At the PBEsol level, orthorhombic ZrTi3N2 (Imma) shows a cell volume V of 311.3 Å³ and a number of formula units Z of 4.